MgIn2Te2Se2 (C2, monoclinic) | r2SCAN+rVV10 and r2SCAN | Fröhlich α (electrons) 0.466 | electron polaron binding energy Ep 11 meV | electron polaron effective mass 0.20 m₀ | Frohlich coupling strength for holes 0.859 | polaron binding energy Ep (holes) 21 meV | polaronic hole mass 0.44 m₀
CaBiO2I (I4mm, tetragonal) | SOGGA11 | calculated VBM–CBM gap 2.3 eV
RbZn2BO3Br2 (R32, rhombohedral), neutral V(B) defect, 36-atom cell, from the pure elements | PBEsol | E_f 11.1 eV
SrZrSi2O7 (P21/c, monoclinic), p-type conduction | HSE06 with spin–orbit coupling (remark: The holes are so heavy that they may hop rather than move in bands, which the calculation assumes) | thermopower at 300 K for a doping level of 1e+18 cm⁻³ 678 μV/K | thermopower at 300 K for a doping level of 1e+19 cm⁻³ 479 μV/K | thermopower at 300 K for a doping level of 1e+20 cm⁻³ 282 μV/K | thermopower at 300 K for a doping level of 1e+21 cm⁻³ 91 μV/K
SrP2 (P21/c, monoclinic) | r²SCAN (remark: without LO-TO splitting) | highest optical phonon frequency at Γ 428 1/cm
RbHg2BSe4 (I222) | r2SCAN+rVV10 | effective mass of electrons along the crystallographic a axis 0.11 m₀ | electron effective mass along b 0.22 m₀ | effective electron mass in the c direction 0.24 m₀
(NH4)2Ni(H2P2O7)2·2H2O (P-1, triclinic) | r2SCAN+U+rVV10 | number of electrons in occupied 2p states per N atom 4.2 | centroid of the occupied N 2p PDOS (E_VBM = 0) -6.97 eV | number of electrons in occupied 1s states per H atom 0.4 | centroid of the occupied H 1s PDOS (E_VBM = 0) -7.24 eV | number of electrons in occupied 3d states per Ni atom 8.2 | centroid of the occupied Ni 3d PDOS (E_VBM = 0) -1.69 eV
IrP3(100) on LiCoO2(10-14) | r2SCAN+rVV10 | work of separation (WoS) 1.47 J/m2 | minimum interfacial distance 1.67 Å | interface dipole potential step ΔV 1.08 eV
ZrSe2(0001) on AgGaS2(110) | r2SCAN+rVV10 | work of separation (WoS) 0.23 J/m2 | minimum interfacial distance 3.29 Å | interface dipole potential step ΔV 0.04 eV
CsMgAgS2 (Cmme, orthorhombic) | AM05 | lowest optical-branch frequency at the BZ center (negative for an imaginary mode) 25.10 1/cm
Li2CdI4 (P-42m), +2.4% biaxial strain in the (001) plane, other dimensions held | PBEsol | calculated minimum vertical band gap 2.533 eV
C18H12N2O2 (P-1) | r2SCAN+rVV10 | energy above the ground-state hull 193 meV per atom | cohesive energy 5.46 eV/atom | mass per unit volume 1.52 g/cm³
In3SnBi (C2/m, monoclinic) | r2SCAN+rVV10 | ε″ (interband, 0.5 eV) 171 | ε″ (interband, 0.75 eV) 129 | ε″ (interband, 1 eV) 87 | ε″ (interband, 1.25 eV) 59 | ε″ (interband, 1.5 eV) 40 | ε″ (interband, 2 eV) 20
InRhO3 perovskite | GW (G0W0@r2SCAN) | quasiparticle residue at the top of the valence band 0.72 | quasiparticle residue at the bottom of the conduction band 0.79
LiBaVF6 (C2, monoclinic) | r2SCAN+U | V/N 15 A^3/atom
SrCo2Ga2B (P4/mmm, tetragonal) | r²SCAN | reflectivity at 450 nm 40 % | reflectivity at 550 nm 40 % | reflectivity at 633 nm 38 % | reflectivity at 650 nm 39 %